* Sc4Ti3O12 (P1), p-type transport: HSE06 + SOC Seebeck coefficient at 300 K and a carrier concentration of 1e+18 cm⁻³ 700 uV/K, Seebeck coefficient at 300 K and a carrier concentration of 1e+19 cm⁻³ 503 uV/K, Seebeck coefficient at 300 K and a carrier concentration of 1e+20 cm⁻³ 315 uV/K, Seebeck coefficient at 300 K and a carrier concentration of 1e+21 cm⁻³ 151 uV/K
* Ag2Ga2TeS3 (C2), n-type carriers: r2SCAN + SOC Seebeck coefficient at 300 K and a carrier concentration of 1e+18 cm⁻³ -260 uV/K, Seebeck coefficient at 300 K and a carrier concentration of 1e+19 cm⁻³ -98 uV/K, Seebeck coefficient at 300 K and a carrier concentration of 1e+20 cm⁻³ -27 uV/K
* YInS2 (R3m), p-type transport: r2SCAN + SOC Seebeck coefficient at 300 K and a carrier concentration of 1e+18 cm⁻³ 374 uV/K, Seebeck coefficient at 300 K and a carrier concentration of 1e+19 cm⁻³ 186 uV/K, Seebeck coefficient at 300 K and a carrier concentration of 1e+20 cm⁻³ 56 uV/K
* BiGeTe3 (C2/m), p-type transport: r2SCAN + SOC (remark: The undoped crystal's own electrons and holes change the coefficient by 10 μV/K or more up to 10²⁰ per cm³ at 300 K, up to 10²¹ at 600 K and up to 10²¹ at 900 K, and the second set's often at heavier doping and lower temperature too. Those values, of which some even have their sign reversed, hang on the overlap, and on giving electrons and holes the same relaxation time. r2SCAN can close a real gap. HSE06 gives these bands no gap) Seebeck coefficient at 300 K and a carrier concentration of 1e+20 cm⁻³ 64 uV/K, Seebeck coefficient at 300 K and a carrier concentration of 1e+21 cm⁻³ 41 uV/K
* MgZnTe2 (Pmn21), electrons: HSE06 + SOC Seebeck coefficient at 300 K and a carrier concentration of 1e+18 cm⁻³ -256 uV/K, Seebeck coefficient at 300 K and a carrier concentration of 1e+19 cm⁻³ -97 uV/K, Seebeck coefficient at 300 K and a carrier concentration of 1e+20 cm⁻³ -35 uV/K
* Ca2AsI (R-3m), electrons: r2SCAN + SOC Seebeck coefficient at 300 K and a carrier concentration of 1e+18 cm⁻³ -507 uV/K, Seebeck coefficient at 300 K and a carrier concentration of 1e+19 cm⁻³ -311 uV/K, Seebeck coefficient at 300 K and a carrier concentration of 1e+20 cm⁻³ -133 uV/K, Seebeck coefficient at 300 K and a carrier concentration of 1e+21 cm⁻³ -35 uV/K
* BaSe3 (P-421m), holes: HSE06 + SOC Seebeck coefficient at 300 K and a carrier concentration of 1e+18 cm⁻³ 597 uV/K, Seebeck coefficient at 300 K and a carrier concentration of 1e+19 cm⁻³ 404 uV/K, Seebeck coefficient at 300 K and a carrier concentration of 1e+20 cm⁻³ 246 uV/K, Seebeck coefficient at 300 K and a carrier concentration of 1e+21 cm⁻³ 143 uV/K
* SrHf(AsO4)2 (C2/m), p-type transport: HSE06 + SOC Seebeck coefficient at 300 K and a carrier concentration of 1e+18 cm⁻³ 749 uV/K, Seebeck coefficient at 300 K and a carrier concentration of 1e+19 cm⁻³ 550 uV/K, Seebeck coefficient at 300 K and a carrier concentration of 1e+20 cm⁻³ 353 uV/K, Seebeck coefficient at 300 K and a carrier concentration of 1e+21 cm⁻³ 159 uV/K
* scheelite-type CaSeO4, n-type carriers: HSE06 + SOC Seebeck coefficient at 300 K and a carrier concentration of 1e+18 cm⁻³ -410 uV/K, Seebeck coefficient at 300 K and a carrier concentration of 1e+19 cm⁻³ -219 uV/K, Seebeck coefficient at 300 K and a carrier concentration of 1e+20 cm⁻³ -72 uV/K
* SrMg2N2 (P-3m1), p-type transport: HSE06 + SOC Seebeck coefficient at 300 K and a carrier concentration of 1e+18 cm⁻³ 665 uV/K, Seebeck coefficient at 300 K and a carrier concentration of 1e+19 cm⁻³ 468 uV/K, Seebeck coefficient at 300 K and a carrier concentration of 1e+20 cm⁻³ 276 uV/K, Seebeck coefficient at 300 K and a carrier concentration of 1e+21 cm⁻³ 111 uV/K
* KMg(NH)(NH2) (Pnma), n-type carriers: r2SCAN + SOC Seebeck coefficient at 300 K and a carrier concentration of 1e+18 cm⁻³ -383 uV/K, Seebeck coefficient at 300 K and a carrier concentration of 1e+19 cm⁻³ -194 uV/K, Seebeck coefficient at 300 K and a carrier concentration of 1e+20 cm⁻³ -60 uV/K
* NiAs-type BaO (P63/mmc), holes: r2SCAN + SOC Seebeck coefficient at 300 K and a carrier concentration of 1e+18 cm⁻³ 696 uV/K, Seebeck coefficient at 300 K and a carrier concentration of 1e+19 cm⁻³ 498 uV/K, Seebeck coefficient at 300 K and a carrier concentration of 1e+20 cm⁻³ 305 uV/K, Seebeck coefficient at 300 K and a carrier concentration of 1e+21 cm⁻³ 146 uV/K
* CsLiSO3·2H2O (Cm), p-type transport: r2SCAN + SOC Seebeck coefficient at 300 K and a carrier concentration of 1e+18 cm⁻³ 735 uV/K, Seebeck coefficient at 300 K and a carrier concentration of 1e+19 cm⁻³ 536 uV/K, Seebeck coefficient at 300 K and a carrier concentration of 1e+20 cm⁻³ 340 uV/K, Seebeck coefficient at 300 K and a carrier concentration of 1e+21 cm⁻³ 152 uV/K
* ZrCu2P2 (P-3m1), n-type carriers: HSE06 + SOC Seebeck coefficient at 300 K and a carrier concentration of 1e+18 cm⁻³ -2 uV/K, Seebeck coefficient at 300 K and a carrier concentration of 1e+19 cm⁻³ -2 uV/K, Seebeck coefficient at 300 K and a carrier concentration of 1e+20 cm⁻³ -3 uV/K, Seebeck coefficient at 300 K and a carrier concentration of 1e+21 cm⁻³ -5 uV/K
* CaAg2S2 (P-3m1), holes: r2SCAN + SOC Seebeck coefficient at 300 K and a carrier concentration of 1e+18 cm⁻³ 625 uV/K, Seebeck coefficient at 300 K and a carrier concentration of 1e+19 cm⁻³ 427 uV/K, Seebeck coefficient at 300 K and a carrier concentration of 1e+20 cm⁻³ 234 uV/K, Seebeck coefficient at 300 K and a carrier concentration of 1e+21 cm⁻³ 80 uV/K
* LiSrSb (Pnma), n-type carriers: r2SCAN + SOC (remark: The undoped crystal's own electrons and holes change the coefficient by 10 μV/K or more up to 10¹⁸ per cm³ at 900 K, and the second set's often at heavier doping and lower temperature too. Those values hang on the gap, and on giving electrons and holes the same relaxation time. r2SCAN usually makes a gap too narrow. HSE06 gives these bands a gap of 1.01 eV) Seebeck coefficient at 300 K and a carrier concentration of 1e+18 cm⁻³ -438 uV/K, Seebeck coefficient at 300 K and a carrier concentration of 1e+19 cm⁻³ -247 uV/K, Seebeck coefficient at 300 K and a carrier concentration of 1e+20 cm⁻³ -112 uV/K, Seebeck coefficient at 300 K and a carrier concentration of 1e+21 cm⁻³ -40 uV/K
* CaGaGe (P63/mmc), p-type transport: HSE06 + SOC Seebeck coefficient at 300 K and a carrier concentration of 1e+18 cm⁻³ -16 uV/K, Seebeck coefficient at 300 K and a carrier concentration of 1e+19 cm⁻³ -16 uV/K
* Tl3VS4 (I-43m), p-type transport: r2SCAN + SOC Seebeck coefficient at 300 K and a carrier concentration of 1e+18 cm⁻³ 722 uV/K, Seebeck coefficient at 300 K and a carrier concentration of 1e+19 cm⁻³ 524 uV/K, Seebeck coefficient at 300 K and a carrier concentration of 1e+20 cm⁻³ 328 uV/K, Seebeck coefficient at 300 K and a carrier concentration of 1e+21 cm⁻³ 147 uV/K
* Ca5P3F (P63/mcm), p-type transport: HSE06 + SOC Seebeck coefficient at 300 K and a carrier concentration of 1e+18 cm⁻³ 309 uV/K, Seebeck coefficient at 300 K and a carrier concentration of 1e+19 cm⁻³ 134 uV/K, Seebeck coefficient at 300 K and a carrier concentration of 1e+20 cm⁻³ 37 uV/K
* Sb2Te3 (C2/m), p-type transport: r2SCAN + SOC (remark: The undoped crystal's own electrons and holes change the coefficient by 10 μV/K or more up to 10¹⁹ per cm³ at 600 K and up to 10²⁰ at 900 K, and the second set's often at heavier doping and lower temperature too. Those values, of which some even have their sign reversed, hang on the gap, and on giving electrons and holes the same relaxation time. r2SCAN usually makes a gap too narrow. HSE06 gives these bands a gap of 0.38 eV) Seebeck coefficient at 300 K and a carrier concentration of 1e+18 cm⁻³ 368 uV/K, Seebeck coefficient at 300 K and a carrier concentration of 1e+19 cm⁻³ 194 uV/K, Seebeck coefficient at 300 K and a carrier concentration of 1e+20 cm⁻³ 98 uV/K, Seebeck coefficient at 300 K and a carrier concentration of 1e+21 cm⁻³ 30 uV/K
* MgCdTeSe (I212121), n-type carriers: r2SCAN + SOC Seebeck coefficient at 300 K and a carrier concentration of 1e+18 cm⁻³ -274 uV/K, Seebeck coefficient at 300 K and a carrier concentration of 1e+19 cm⁻³ -107 uV/K, Seebeck coefficient at 300 K and a carrier concentration of 1e+20 cm⁻³ -29 uV/K
* BiAlTeO6 (P312), n-type carriers: r2SCAN + SOC Seebeck coefficient at 300 K and a carrier concentration of 1e+18 cm⁻³ -458 uV/K, Seebeck coefficient at 300 K and a carrier concentration of 1e+19 cm⁻³ -265 uV/K, Seebeck coefficient at 300 K and a carrier concentration of 1e+20 cm⁻³ -114 uV/K, Seebeck coefficient at 300 K and a carrier concentration of 1e+21 cm⁻³ -40 uV/K
* Zn2TaN3 (Cmc21), holes: HSE06 + SOC Seebeck coefficient at 300 K and a carrier concentration of 1e+18 cm⁻³ 614 uV/K, Seebeck coefficient at 300 K and a carrier concentration of 1e+19 cm⁻³ 416 uV/K, Seebeck coefficient at 300 K and a carrier concentration of 1e+20 cm⁻³ 228 uV/K, Seebeck coefficient at 300 K and a carrier concentration of 1e+21 cm⁻³ 73 uV/K
* Sc2GeSe4 (Fd-3m), holes: r2SCAN + SOC (remark: The undoped crystal's own electrons and holes change the coefficient by 10 μV/K or more up to 10¹⁸ per cm³ at 600 K and up to 10¹⁹ at 900 K, and the second set's often at heavier doping and lower temperature too. Those values hang on the gap, and on giving electrons and holes the same relaxation time. r2SCAN usually makes a gap too narrow. HSE06 gives these bands a gap of 1.19 eV) Seebeck coefficient at 300 K and a carrier concentration of 1e+18 cm⁻³ 609 uV/K, Seebeck coefficient at 300 K and a carrier concentration of 1e+19 cm⁻³ 413 uV/K, Seebeck coefficient at 300 K and a carrier concentration of 1e+20 cm⁻³ 228 uV/K, Seebeck coefficient at 300 K and a carrier concentration of 1e+21 cm⁻³ 71 uV/K